Calculations on La$_4$GeTe$_3$ in I4/mmm with r2SCAN+rVV10 yield an occupied Ge 4p band center relative to the Fermi level of -1.51 eV, an occupation n_5s per Te atom of 1.6, an occupied Te 5s band center relative to the Fermi level of -12.11 eV, an occupation n_5p per Te atom of 4.4 and an occupied Te 5p band center relative to the Fermi level of -3.87 eV.
With DFT-r2SCAN, we obtain for CaGdNi2P2 in P63/mmc an occupied P 3p band center relative to the Fermi level of -3.59 eV.
With DFT-r2SCAN, we obtain for Sc$_5$AsSe$_5$ in C2/m an occupied Se 4p band center relative to the Fermi level of -4.26 eV.
Calculations on CrSnS3 in P21/m with r2SCAN+rVV10 yield an occupied S 3p band center relative to the Fermi level of -3.73 eV.
Calculations on Sn6P2TeSe3 in C2/m with r2SCAN+rVV10 yield an occupied Te 5s band center relative to the Fermi level of -11.69 eV, an occupation n_5p per Te atom of 4.2, an occupied Te 5p band center relative to the Fermi level of -3.35 eV, an occupation n_4p per Se atom of 4.5 and an occupied Se 4p band center relative to the Fermi level of -3.31 eV.
Calculations on Ce$_2$PS in I4$_1$/amd with DFT-r2SCAN yield an occupied S 3p band center relative to the Fermi level of -4.47 eV.
Calculations on Ni$_4$La$_2$GeAs$_3$ in P$\bar{4}$m2 with DFT-r2SCAN yield an occupied As 4p band center relative to the Fermi level of -4.04 eV.
With DFT-r2SCAN, we obtain for ZrAsSe in P4/nmm an occupied Se 4p band center relative to the Fermi level of -4.40 eV.